Calculated properties

formula; space group; case; method; remark; result
Au₃Zn on ZnO (0001); -; -; r2SCAN with HSE06 band edges; this method failed its lab check; "electron barrier -0.21 eV; hole barrier 2.71 eV"
Ag₅Pd₄; Immm, No. 71; under biaxial strain of +1.5% in the (100) plane; r2SCAN+D3(BJ)-ATM; -; density of states within about 0.2 eV of the Fermi level 0.401 states/eV per atom
CuBaP; P6₃/mmc, No. 194; -; HSE06 with spin–orbit coupling; -; "undoped conductivity over relaxation time (300 K) 1.9 ×10¹⁸ per Ω m s; undoped conductivity over relaxation time (600 K) 5.0 ×10¹⁸ per Ω m s; undoped conductivity over relaxation time (900 K) 8.8 ×10¹⁸ per Ω m s"
Bi₃Ag₄GeTe₈; R-3m, No. 166; -; r2SCAN+rVV10; -; "reflectance (450 nm) 74 %; reflectance (550 nm) 72 %; reflectance (633 nm) 67 %; reflectance (650 nm) 66 %"
AgCo₄Ta₃; P3m1, No. 156; -; r2SCAN; -; magnetic moment 0.79 μB/atom
CuMgP; Pnma, No. 62; -; r2SCAN shifted to the HSE06 gap; -; "calculated onset above band gap 1.12 eV; onset of direct absorption at 10 per μm 2.34 eV; direct absorption at 589 nm 5.8 per μm; efficiency of an ideal solar cell 0.5 μm thick by direct absorption 5.1 %"
stannite-type ZnAg₂GeS₄; -; -; PBEsol; without LO-TO splitting; highest zone-center phonon 367 cm-1
CB₄Cl₆O; R3m, No. 160; -; HSE06+D3; -; "calculated smallest direct gap 5.484 eV; hole mass (harmonic mean over directions) 4.348 m_e"
AmRaF₅; C2/c, No. 15; -; r2SCAN shifted to the HSE06 gap; -; "refractive index at long wavelengths 1.57; electronic permittivity 2.46; refractive index at 589 nm 1.58; birefringence at long wavelengths 0.012; birefringence at 589 nm 0.013; Abbe number 83"
rhombohedral CaPdF₆ (01-12) covered by TiSi₂ (111) [Fddd]; -; -; r2SCAN+rVV10; this method failed a lab check: work of separation; work of separation 3.17 J/m²
SrMg(SO4)2; R-3; at 600 K; r2SCAN; -; "median free path (heat carriers) 2.9 nm; median speed (heat carriers) 2.7 km/s; median lifetime (heat carriers) 1.0 ps"
CrSc₃O₆; R-3, No. 148; -; r2SCAN+U, harmonic; with Born charges and ε∞ in PBEsol+U; highest phonon at Γ with LO-TO splitting 721 cm⁻¹
Sc6TeO12; R-3; Te vacancy, in the growth that favours it most; r2SCAN with HSE06 band edges; further charges may be stable; "formation energy with Fermi level at valence band top (charge -2) 13.50 eV; formation energy with Fermi level at valence band top (charge -3) 16.44 eV; formation energy with Fermi level at valence band top (charge -4) 19.10 eV; formation energy with Fermi level at valence band top (charge -5) 21.66 eV; formation energy with Fermi level at valence band top (charge -6) 24.55 eV"
GaBi₂O₅; C2/c, No. 15; -; r2SCAN; -; states at Fermi level with spin-orbit coupling 0.08 per eV per atom
Hf₆CN₂; P-31m, No. 162; isolated Ir impurity; r2SCAN; -; "heat of solution of Ir 0.41 eV; heat of solution of Ir at saturation 2.75 eV; change of volume by one atom of Ir 16.5 Å³"
Ru₂WP; P4/mmm, No. 123; -; r2SCAN; -; "plasma frequency 5.83 eV; rms Fermi velocity 6.65 ×10⁵ m/s; resistivity times mean free path 10.3 ×10⁻¹⁶ Ω m²; lowest plasma frequency 5.60 eV; highest plasma frequency 5.94 eV; resistivity times mean free path along best axis 9.79 ×10⁻¹⁶ Ω m²"